Simulation summary

With r²SCAN, we obtain for Ti$_{2}$RhIr [Cmmm, no. 65] a unit cell volume of 118.3 Å³, a number of formula units Z of 2 and a volume per atom of 14.79 Å³.
With PET-MAD-S 1.6 (machine-learned potential), we obtain for Ga$_{7}$N$_{5}$As$_{2}$ [R3m, no. 160] a unit cell volume (hexagonal axes) of 612.9 Å³ and a number of formula units Z of 3.
With r²SCAN+U, we obtain for K3Ti2F9 [P321] a unit cell volume (Z = 1) of 219.2 Å³.
With r²SCAN+SOC, we obtain for NbCu$_{2}$ [I4/mmm, no. 139] a unit cell volume of 82.06 Å³ and a number of atoms in the cell of 6.
Calculations on Sc$_{3}$NiAl$_{5}$ [P$\bar{6}$2m, no. 189] with PBEsol yield a unit cell volume (Z = 1) of 155.6 Å³.
With revPBE+D3, we obtain for C15 Laves phase TaV$_{2}$ a unit cell volume (Z = 8) of 343.7 Å³.
Calculations on BaAg$_{2}$SiS$_{4}$ [I222, no. 23] with PBEsol yield a unit cell volume of 354.9 Å³ and a number of formula units Z of 2.
Calculations on NaLiCa$_{2}$AsP [Pm, no. 6] with HSEsol yield a unit cell volume of 295.6 Å³ and a number of atoms in the cell of 12.
Calculations on ScSb [Pm-3m] with r²SCAN yield a unit cell volume of 47.44 Å³ and a number of formula units Z of 1.
Calculations on Hg$_{5}$Se$_{4}$Te [R3m, no. 160] with PBEsol yield a unit cell volume (hexagonal axes) of 903.3 Å³ and a number of formula units Z of 3.
With PBE+U, we obtain for hexagonal ScMnO$_{3}$ a unit cell volume of 342.0 Å³ and a number of formula units Z of 6.
With PBEsol, we obtain for CsYS$_{2}$ [P6$_{3}$/mmc, no. 194] a unit cell volume of 222.9 Å³, a number of formula units Z of 2 and a volume per atom of 27.87 Å³.
Calculations on Sr2InTeS5 [Cmc21] with r²SCAN+rVV10 yield a unit cell volume of 901.1 Å³ and a number of atoms in the cell of 36.
With r²SCAN, we obtain for Sc$_{2}$Ti$_{3}$Zn$_{2}$ [R3m, no. 160] a unit cell volume (hexagonal axes) of 377.2 Å³, a number of formula units Z of 3 and a volume per atom of 17.96 Å³.
Calculations on dehydroxylated pyrophyllite (Al2Si4O11) [P-1] with HSE06+D3 yield a unit cell volume (Z = 1) of 222.2 Å³.
Calculations on TiMoRu2N2 [P4mm] with PBEsol yield a unit cell volume (Z = 1) of 70.38 Å³.
Calculations on Na$_{2}$MgZrSeS$_{3}$ [Pm, no. 6] with PET-OMAD-S (machine-learned potential) yield a unit cell volume of 164.0 Å³, a number of atoms in the cell of 8 and a volume per atom of 20.50 Å³.
With LDA, we obtain for Ir a unit cell volume of 55.35 Å³ and a number of atoms in the cell of 4.
With r²SCAN+SOC, we obtain for AlRuGa [Cmcm] a unit cell volume (Z = 4) of 165.7 Å³.
Calculations on MgAl2S4 [Pc] with r²SCAN yield a unit cell volume (Z = 2) of 311.2 Å³ and a volume per atom of 22.23 Å³.
With HSE12s, we obtain for BaAgIn$_{2}$Ge [Imm2, no. 44] a unit cell volume (Z = 2) of 265.0 Å³.
Calculations on L12 Ag$_{3}$Mg with r²SCAN+D3(BJ) yield a unit cell volume of 68.15 Å³ and a number of atoms in the cell of 4.
Calculations on TlCu$_{2}$S$_{2}$ [I4/mmm, no. 139] with r²SCAN yield a unit cell volume of 192.4 Å³ and a number of atoms in the cell of 10.
Calculations on YMgPd [P$\bar{6}$2m, no. 189] with r²SCAN yield a unit cell volume of 194.9 Å³, a number of formula units Z of 3 and a volume per atom of 21.66 Å³.
Calculations on CaLaIr [Pnma] with r²SCAN yield a unit cell volume of 321.4 Å³, a number of atoms in the cell of 12 and a volume per atom of 26.78 Å³.
With PBEsol, we obtain for Fe$_{3}$Al$_{2}$Ge [P$\bar{3}$m1, no. 164] a unit cell volume of 68.38 Å³, a number of formula units Z of 1 and a volume per atom of 11.40 Å³.
With MACE-MPA-0 (machine-learned potential), we obtain for BaCu$_{2}$InSe$_{4}$ [I$\bar{4}$2m, no. 121] a unit cell volume of 421.6 Å³ and a number of formula units Z of 2.
Calculations on Cd$_{3}$O(OH)$_{4}$ [P$\bar{3}$m1, no. 164] with r²SCAN+rVV10 yield a unit cell volume of 125.0 Å³ and a number of atoms in the cell of 12.
With r²SCAN, we obtain for Na3Y3TeS8 [R-3m] a unit cell volume (hexagonal axes, 45 atoms) of 1083 Å³.
Calculations on La$_{3}$Cu$_{4}$Ge$_{4}$ [Immm, no. 71] with PBEsol yield a unit cell volume (22 atoms) of 431.0 Å³ and a volume per atom of 19.59 Å³.
Calculations on Mg$_{2}$AsCl [P4/mmm, no. 123] with PET-MAD-S 1.6 (machine-learned potential) yield a unit cell volume (Z = 1) of 80.90 Å³ and a volume per atom of 20.22 Å³.
With PET-MAD-S 1.6 (machine-learned potential), we obtain for ZnGa$_{2}$SiN$_{4}$ [I$\bar{4}$2m, no. 121] a unit cell volume (Z = 2) of 172.6 Å³.